[r2SCAN] Th2B2C3 [No. 58]: max. phonon frequency = 1388 cm^-1, first moment of the normalized phonon density of states = 441 cm^-1, θD (from mean phonon frequency) = 845 K, largest gap in the vibrational density of states (VDOS) = 241 cm^-1, zero-point energy = 81.9 meV/atom, gravimetric heat capacity at constant volume (298 K) = 0.234 kJ/(kg K)
[r2SCAN+U] Cs3UBr2Cl6 [No. 12]: minimum U–Cl interatomic distance = 2.52 Å, minimum Cs–Cl interatomic distance = 3.50 Å, minimum Cs–Br interatomic distance = 3.54 Å
[r2SCAN] Na2MgIn [No. 216]: electron occupation of the 5s subshell per indium atom = 1.6, occupied In 5s band center relative to the Fermi level = -5.21 eV, electron occupation of the 5p subshell per indium atom = 3.3, occupied In 5p band center relative to the Fermi level = -1.38 eV
[MS1] Pd6BiO8 [Fm-3m], neutral Bi-on-Pd antisite, 30-atom cell: DOS within ~0.4 eV of EF = 0.173 states/eV per atom
[r2SCAN] KTlSnF6 [No. 163], 119Sn Mössbauer spectrum: Sn Mössbauer shift δ (w.r.t. CaSnO3 or SnO2) = -0.24 mm/s, quadrupole splitting ΔEQ of Sn = -0.23 mm/s, tin electric field gradient (Vzz) = 2.74 ×10²¹ V/m², quadrupole asymmetry parameter for tin = 0.00
[r2SCAN] Mg3PtAu2Ga3 [No. 189]: Pt 5d projected DOS at the Fermi level (states/eV per Pt atom) = 0.26, Au 5d projected DOS at the Fermi level (states/eV per Au atom) = 0.074, Ga 4s projected DOS at the Fermi level (states/eV per Ga atom) = 0.096, Ga 4p projected DOS at the Fermi level (states/eV per Ga atom) = 0.57
[WC] ZrNi2Al5 [No. 139]: DOS within ~0.2 eV of EF = 0.312 states/eV per atom
[r2SCAN] Tb2OS2 [No. 14], 600 K: frequency below which phonons contribute 50% of κL = 44 cm^-1, frequency below which phonons contribute 90% of κL = 137 cm^-1
[r2SCAN+U] La7MgMn4Fe3O24 [No. 146]: formation energy = -2.85 eV per atom
[r2SCAN] Hf2C [R-3m]: modulus of rigidity = 56.5 GPa, Young's modulus (Y) = 150 GPa, ν = 0.32, ρ = 12.5 g/cc, bulk modulus = 141 GPa, elastic anisotropy (universal index) = 5.7
[r2SCAN+rVV10] cubic CaS(100) on rock-salt NiO(100): work of separation = 0.722 J/m2, minimum atom–atom distance between film and substrate = 2.60 Å, interfacial dipole shift = -0.878 eV
[r2SCAN+U] K2V(CO3)(PO4) [P21/m]: ΔE_hull = 28 meV/atom, ρ = 2.62 g/cc
[r2SCAN] Pt2NbAl [No. 194]: DOS at EF with SOC = 0.41 per eV per atom, cohesive energy per atom with spin-orbit coupling (SOC) = 5.91 eV per atom
[r2SCAN] SrCo2Al9 [No. 191], Mo as a dilute alloying solute (remark: it replaces Co; with a chemical potential of -1.75 eV for the replaced atom): enthalpy of solution from the pure element = 0.86 eV
[r2SCAN+U] CrAmO3 [No. 62]: electron band mass = 6.00 m₀
[r2SCAN + spin-orbit coupling] CeHf3O8 [No. 2], p-type carriers: thermopower S with 1e+18 carriers/cm³ at room temperature = 719 μV/K, thermopower S with 1e+19 carriers/cm³ at room temperature = 521 μV/K, thermopower S with 1e+20 carriers/cm³ at room temperature = 324 μV/K, thermopower S with 1e+21 carriers/cm³ at room temperature = 135 μV/K
[r2SCAN+U+rVV10] NiTeO4 [No. 10]: modulus of rigidity = 47.0 GPa, Young's modulus (Y) = 116 GPa, ν = 0.23, ρ = 5.83 g/cc, bulk modulus = 44.2 GPa, elastic anisotropy (universal index) = 7.3
[HSE06] Cs3HoF6 [No. 12] (remark: 4f levels left out): computed minimum vertical gap between the valence and conduction bands = 8.24 eV
[r2SCAN and r2SCAN+rVV10] C5H12CuIN2S [No. 2]: ε∞ = 3.22, lattice contribution to the permittivity ε_latt = 1.01, refr. index = 1.79, birefringence = 0.262, sub-bandgap reflectance = 0.081, high-frequency polarizability α∞ = 24.3 Å³ per formula unit
[r2SCAN] Pt2GaSn [No. 187]: plasma energy ħω_p = 7.59 eV, √⟨v_F²⟩ = 11.1 ×10⁵ m/s, interconnect figure of merit ρλ = 9.71 ×10⁻¹⁶ Ω m², minimum plasma energy ħω_p = 5.77 eV, ωp,max = 8.35 eV, ρλ product along the best axis = 8.12 ×10⁻¹⁶ Ω m²
[r2SCAN] Co3FeS8 [No. 148]: B0 = 124 GPa
[PET-OMat-S (machine-learned potential)] LiTlTiF6 [No. 149]: cell volume per atom = 16.6 Å³ per atom
[r2SCAN] Ta2TiSiC4 [No. 156], P3m1 chemical order, 40% hetero-pairs: unit-cell edge length a = 3.289 Å, unit-cell parameter c = 11.04 Å, ρ = 7.797 g/cc, nearest-neighbor distance averaged over all atoms = 1.992 Å
[r2SCAN] CeReH9 [No. 194]: percentage of solar radiation absorbed by an opaque slab = 79 %, light transmittance τv of a 10 nm layer = 86 %, width of the hyperbolic frequency range = 0.00 eV, avg. Im ε_inter for λ from 800 to 2500 nm = 7.3